Computed values

When HgSnF6 (R-3) (on the lattice of HgPbF6) is calculated with PBEsol, the min. optical phonon freq. at Γ (imag. as negative) is 76.02 cm^-1, the orientationally averaged electronic relative permittivity ε_r,∞ is 2.579, the n_∞ (orientational average) is 1.606 and the n_e − n_o is 0.048.
When InScAu2Si2 (P-6m2) is calculated with PBEsol, the min. optical phonon freq. at Γ (imag. as negative) is 74.95 cm^-1.
When SnFe3Ge2 (P6/mmm) is calculated with HISS, the min. optical phonon freq. at Γ (imag. as negative) is 51.19 cm^-1.
When Ni2B (I4/mcm) (-2% biaxial strain in the (001) plane) is calculated with HSE03, the min. optical phonon freq. at Γ (imag. as negative) is 115.5 cm^-1.
We ran r2SCAN on Ag2HgSnS3Te (Cm) and found that its min. optical phonon freq. at Γ (imag. as negative) is 19.68 cm^-1.
We ran MACE-MPA-0 (machine-learned potential) on YNiB2 (Amm2) (at 4 GPa) and found that its min. optical phonon freq. at Γ (imag. as negative) is 142.7 cm^-1.
We ran HSE06 on SrPt2SiGe (I4mm) and found that its min. optical phonon freq. at Γ (imag. as negative) is 48.85 cm^-1.
When Sr2Ag3In (Cm) (at 2 GPa) is calculated with PBEsol, the min. optical phonon freq. at Γ (imag. as negative) is 63.94 cm^-1.
We ran HSE06 on Cd3HgTe4 (R3m) (at 1 GPa) and found that its min. optical phonon freq. at Γ (imag. as negative) is 21.06 cm^-1.
We ran PBEsol on Ga2Al2N3As (Cmm2) and found that its min. optical phonon freq. at Γ (imag. as negative) is 131.4 cm^-1.
We ran r2SCAN on LaY2In (Pmm2) and found that its min. optical phonon freq. at Γ (imag. as negative) is 70.13 cm^-1.
When SnZnTe2 (R3m) (at 1 GPa) is calculated with r2SCAN+rVV10, the min. optical phonon freq. at Γ (imag. as negative) is 33.79 cm^-1.
We ran HSE06 on TiPtHg (P4/nmm) (+3.6% shear strain between [100] and [001]) and found that its min. optical phonon freq. at Γ (imag. as negative) is 39.01 cm^-1.
We ran r2SCAN on KScO2 (P4/nmm) and found that its min. optical phonon freq. at Γ (imag. as negative) is 104.6 cm^-1, its directionally averaged lattice thermal conductivity κ_L at 300 K is 5.972 W/(m K), its κ_L perpendicular to c at 300 K is 6.966 W/(m K), its c-axis component of the lattice thermal conductivity tensor at 300 K is 3.983 W/(m K) and its κ_l,avg (300 K, no isotope scattering) is 5.996 W/(m K).
We ran PET-MAD-S 1.6 (machine-learned potential) on Be2Mg2STe3 (Pmm2) and found that its min. optical phonon freq. at Γ (imag. as negative) is 44.69 cm^-1.
When CaPb2SnTe4 (P2/m) (+2.4% uniaxial strain along [001]) is calculated with HSE06, the min. optical phonon freq. at Γ (imag. as negative) is -30.33 cm^-1.
When Co3Ni (Pm-3m) (at 6 GPa) is calculated with HSE06, the min. optical phonon freq. at Γ (imag. as negative) is 201.7 cm^-1.
When Ba3Sb2O8 (R-3m) (+1.2% biaxial strain in the (0001) plane) is calculated with PET-OMat-S (machine-learned potential), the min. optical phonon freq. at Γ (imag. as negative) is -73.43 cm^-1.
We ran PBEsol on Ca2CuO3 (Immm) (-1% uniaxial strain along [100]) and found that its min. optical phonon freq. at Γ (imag. as negative) is 162.3 cm^-1.
When La4RhCu3 (Pmm2) is calculated with HSE06, the min. optical phonon freq. at Γ (imag. as negative) is 31.67 cm^-1.
When SrScZn4 (Pmmm) (on the lattice of CaScZn4) is calculated with PET-OMat-S (machine-learned potential), the min. optical phonon freq. at Γ (imag. as negative) is 82.58 cm^-1.
We ran BEEF-vdW on PdAgO2 (Pmmm) (+2% biaxial strain in the (001) plane, other dimensions held) and found that its min. optical phonon freq. at Γ (imag. as negative) is 103.3 cm^-1.
We ran HSE06 on SrPdAg4 (P-6m2) and found that its min. optical phonon freq. at Γ (imag. as negative) is 55.38 cm^-1.
When SrAg2PbCl6 (R-3) (at 4.5 GPa) is calculated with PBEsol, the min. optical phonon freq. at Γ (imag. as negative) is 29.88 cm^-1, the orientationally averaged electronic relative permittivity ε_r,∞ is 4.332, the n_∞ (orientational average) is 2.082 and the n_e − n_o is 0.090.
When Sr2PdCuAs2 (P-6m2) is calculated with PBEsol, the min. optical phonon freq. at Γ (imag. as negative) is 70.45 cm^-1 and the ρ_ph(300 K) along c is 2780 μΩ·cm.
When BaSrSn (F-43m) is calculated with r2SCAN, the min. optical phonon freq. at Γ (imag. as negative) is 94.69 cm^-1, the directionally averaged lattice thermal conductivity κ_L at 300 K is 2.213 W/(m K) and the κ_l,avg (300 K, no isotope scattering) is 2.233 W/(m K).
When CoNi2 (I4/mmm) (+1% biaxial strain in the (001) plane, other dimensions held) is calculated with EAM (force field), the min. optical phonon freq. at Γ (imag. as negative) is 152.0 cm^-1.
We ran PBEsol on K2HgBr3Cl (Cm) and found that its min. optical phonon freq. at Γ (imag. as negative) is 27.00 cm^-1, its orientationally averaged electronic relative permittivity ε_r,∞ is 3.582 and its n_∞ (orientational average) is 1.893.
When SrHfF6 (Fm-3m) (started as R-3) is calculated with PBEsol, the min. optical phonon freq. at Γ (imag. as negative) is 29.52 cm^-1, the orientationally averaged electronic relative permittivity ε_r,∞ is 1.901, the n_∞ (orientational average) is 1.379 and the n_e − n_o is 0.000.
When Sn2HfO4 (P42/mbc) is calculated with r2SCAN, the min. optical phonon freq. at Γ (imag. as negative) is 51.53 cm^-1.
We ran SevenNet-l3i5 (machine-learned potential) on MgScCu4 (F-43m) (-2% uniaxial strain along [111]) and found that its min. optical phonon freq. at Γ (imag. as negative) is 89.75 cm^-1.
We ran GFN1-xTB (tight binding) on ScIn3N4 (P-43m) and found that its min. optical phonon freq. at Γ (imag. as negative) is 86.19 cm^-1.